DFT results

formula & space group & functional & result \\
\hline
Zr$_2$GeC MAX phase & P6$_3$/mmc & DFT (r2SCAN) & imaginary part of the dielectric constant due to interband transitions at 3 eV 13; imaginary part of the dielectric constant due to interband transitions at 5 eV 8.3 \\
Ca2LaIr & Cmcm & r²SCAN+rVV10 & imaginary part of the dielectric constant due to interband transitions at 3 eV 11; imaginary part of the dielectric constant due to interband transitions at 5 eV 4.9 \\
CaAg11Al & C2/m & DFT (r2SCAN) & imaginary part of the dielectric constant due to interband transitions at 3 eV 2.5; imaginary part of the dielectric constant due to interband transitions at 5 eV 4.1 \\
Ba$_2$Zn$_4$InGa$_3$ & P$\bar{4}$m2 & DFT (r2SCAN) & imaginary part of the dielectric constant due to interband transitions at 3 eV 15; imaginary part of the dielectric constant due to interband transitions at 5 eV 4.9 \\
Sc$_2$AgAu & P4/mmm & DFT (r2SCAN) & imaginary part of the dielectric constant due to interband transitions at 0.5 eV 70; imaginary part of the dielectric constant due to interband transitions at 0.75 eV 21; imaginary part of the dielectric constant due to interband transitions at 1 eV 9.3; imaginary part of the dielectric constant due to interband transitions at 1.25 eV 6.3; imaginary part of the dielectric constant due to interband transitions at 1.5 eV 7.2; imaginary part of the dielectric constant due to interband transitions at 2 eV 5.5 \\
Sr$_2$GeSi & Amm2 & DFT (r2SCAN) & imaginary part of the dielectric constant due to interband transitions at 0.5 eV 11; imaginary part of the dielectric constant due to interband transitions at 0.75 eV 11; imaginary part of the dielectric constant due to interband transitions at 1 eV 11; imaginary part of the dielectric constant due to interband transitions at 1.25 eV 5.1; imaginary part of the dielectric constant due to interband transitions at 1.5 eV 5.1; imaginary part of the dielectric constant due to interband transitions at 2 eV 7.8 \\
LaAs$_2$P & Pm & DFT (r2SCAN) & imaginary part of the dielectric constant due to interband transitions at 3 eV 14; imaginary part of the dielectric constant due to interband transitions at 5 eV 11 \\
Y$_3$PdPt$_2$In$_3$ & P$\bar{6}$2m & DFT (r2SCAN) & imaginary part of the dielectric constant due to interband transitions at 0.5 eV 30; imaginary part of the dielectric constant due to interband transitions at 0.75 eV 23; imaginary part of the dielectric constant due to interband transitions at 1 eV 22; imaginary part of the dielectric constant due to interband transitions at 1.25 eV 26; imaginary part of the dielectric constant due to interband transitions at 1.5 eV 18; imaginary part of the dielectric constant due to interband transitions at 2 eV 17 \\
Ca$_2$Ir$_4$SnGe$_3$ & P$\bar{4}$m2 & DFT (r2SCAN) & imaginary part of the dielectric constant due to interband transitions at 0.5 eV 52; imaginary part of the dielectric constant due to interband transitions at 0.75 eV 49; imaginary part of the dielectric constant due to interband transitions at 1 eV 31; imaginary part of the dielectric constant due to interband transitions at 1.25 eV 25; imaginary part of the dielectric constant due to interband transitions at 1.5 eV 28; imaginary part of the dielectric constant due to interband transitions at 2 eV 15 \\
Sr$_2$Cu$_4$AgGe$_3$ & P$\bar{4}$m2 & DFT (r2SCAN) & imaginary part of the dielectric constant due to interband transitions at 0.5 eV 80; imaginary part of the dielectric constant due to interband transitions at 0.75 eV 38; imaginary part of the dielectric constant due to interband transitions at 1 eV 25; imaginary part of the dielectric constant due to interband transitions at 1.25 eV 23; imaginary part of the dielectric constant due to interband transitions at 1.5 eV 18; imaginary part of the dielectric constant due to interband transitions at 2 eV 12 \\
Ba$_2$YB$_{18}$ & P4/mmm & DFT (r2SCAN) & imaginary part of the dielectric constant due to interband transitions at 3 eV 5.4; imaginary part of the dielectric constant due to interband transitions at 5 eV 8.3 \\
La4RhPt2 & C2/m & DFT (r2SCAN) & imaginary part of the dielectric constant due to interband transitions at 3 eV 11; imaginary part of the dielectric constant due to interband transitions at 5 eV 8.0 \\
Li$_8$Pb$_3$ & R$\bar{3}$m & DFT (r2SCAN) & imaginary part of the dielectric constant due to interband transitions at 0.5 eV 52; imaginary part of the dielectric constant due to interband transitions at 0.75 eV 19; imaginary part of the dielectric constant due to interband transitions at 1 eV 25; imaginary part of the dielectric constant due to interband transitions at 1.25 eV 17; imaginary part of the dielectric constant due to interband transitions at 1.5 eV 17; imaginary part of the dielectric constant due to interband transitions at 2 eV 9.5 \\
Y$_4$AsTeSe$_2$ & P2/m & r²SCAN+rVV10 & imaginary part of the dielectric constant due to interband transitions at 0.5 eV 34; imaginary part of the dielectric constant due to interband transitions at 0.75 eV 10; imaginary part of the dielectric constant due to interband transitions at 1 eV 13; imaginary part of the dielectric constant due to interband transitions at 1.25 eV 13; imaginary part of the dielectric constant due to interband transitions at 1.5 eV 6.5; imaginary part of the dielectric constant due to interband transitions at 2 eV 3.0 \\
Mg$_3$Au$_2$ & I4/mmm & DFT (r2SCAN) & imaginary part of the dielectric constant due to interband transitions at 3 eV 4.5; imaginary part of the dielectric constant due to interband transitions at 5 eV 2.7 \\
Cu$_2$TiGa & F$\bar{4}$3m & DFT (r2SCAN) & imaginary part of the dielectric constant due to interband transitions at 3 eV 9.4; imaginary part of the dielectric constant due to interband transitions at 5 eV 13 \\
La$_2$NiGa$_8$ & P4/mmm & DFT (r2SCAN) & imaginary part of the dielectric constant due to interband transitions at 0.5 eV 95; imaginary part of the dielectric constant due to interband transitions at 0.75 eV 59; imaginary part of the dielectric constant due to interband transitions at 1 eV 41; imaginary part of the dielectric constant due to interband transitions at 1.25 eV 40; imaginary part of the dielectric constant due to interband transitions at 1.5 eV 35; imaginary part of the dielectric constant due to interband transitions at 2 eV 29 \\
TiFeZn & I4mm & DFT (r2SCAN) & imaginary part of the dielectric constant due to interband transitions at 3 eV 16; imaginary part of the dielectric constant due to interband transitions at 5 eV 7.5 \\
InNbS$_2$ & P$\bar{6}$m2 & DFT (r2SCAN) & imaginary part of the dielectric constant due to interband transitions at 3 eV 12; imaginary part of the dielectric constant due to interband transitions at 5 eV 14 \\
Sc$_4$CuAg$_3$ & P4/mmm & DFT (r2SCAN) & imaginary part of the dielectric constant due to interband transitions at 0.5 eV 76; imaginary part of the dielectric constant due to interband transitions at 0.75 eV 22; imaginary part of the dielectric constant due to interband transitions at 1 eV 8.8; imaginary part of the dielectric constant due to interband transitions at 1.25 eV 7.8; imaginary part of the dielectric constant due to interband transitions at 1.5 eV 7.0; imaginary part of the dielectric constant due to interband transitions at 2 eV 6.3 \\
Nb$_2$Fe$_3$Al & P6$_3$/mmc & DFT (r2SCAN) & imaginary part of the dielectric constant due to interband transitions at 0.5 eV 108; imaginary part of the dielectric constant due to interband transitions at 0.75 eV 70; imaginary part of the dielectric constant due to interband transitions at 1 eV 47; imaginary part of the dielectric constant due to interband transitions at 1.25 eV 37; imaginary part of the dielectric constant due to interband transitions at 1.5 eV 35; imaginary part of the dielectric constant due to interband transitions at 2 eV 25 \\
SrAuGe$_3$ & I4mm & DFT (r2SCAN) & imaginary part of the dielectric constant due to interband transitions at 3 eV 19; imaginary part of the dielectric constant due to interband transitions at 5 eV 7.3 \\
BiPt$_3$O$_8$ & P6$_3$mc & DFT (r2SCAN) & imaginary part of the dielectric constant due to interband transitions at 3 eV 3.4; imaginary part of the dielectric constant due to interband transitions at 5 eV 8.7 \\
Y$_4$PtSe$_3$ & Cmmm & DFT (r2SCAN) & imaginary part of the dielectric constant due to interband transitions at 3 eV 4.1; imaginary part of the dielectric constant due to interband transitions at 5 eV 7.5 \\